Calculations on Mg₃CdTe₄ [P4̄3m] with r2SCAN yield a high-frequency dielectric constant ε∞ (r2SCAN) of 5.49.
With r2SCAN, we obtain for LiSrP [P6₃/mmc] a high-frequency dielectric constant ε∞ (r2SCAN) of 6.97.
With r2SCAN, we obtain for Li₂BaP₂ [I4/mmm] a high-frequency dielectric constant ε∞ (r2SCAN) of 8.51.
Experimentally, Al2O3 (phase not stated) has an electronic permittivity of 3.1 (from n squared). Calculations on CaIrO3-type Al2O3 [Cmcm] with r2SCAN yield a high-frequency dielectric constant ε∞ (r2SCAN) of 3.28.
With r2SCAN, we obtain for Ag₄(SO₄)Te [P2₁3] a high-frequency dielectric constant ε∞ (r2SCAN) of 6.35.
Calculations on Cs₅TlSc₂(BO₃)₄ [P1̄] with r2SCAN yield a high-frequency dielectric constant ε∞ (r2SCAN) of 2.87.
With r2SCAN, we obtain for aluminium trifluoride (AlF₃) [Cmcm] a high-frequency dielectric constant ε∞ (r2SCAN) of 1.80.
In the lab, Cu2ZnGeS4 (phase not stated) shows an electronic permittivity of 6.3 (Sellmeier extrapolation to infinite wavelength, spectroscopic ellipsometry). Calculations on stannite Cu2ZnGeS4 [I-42m] with r2SCAN yield a high-frequency dielectric constant ε∞ (r2SCAN) of 8.10.